| Crystal | Symmetry | Case | Theory | Largest atomic shift in the host crystal [Å] |
|---|---|---|---|---|
| ZnCd3S4 | P-43m | neutral Cd interstitial, 32-atom cell | r2SCAN | 0.207 |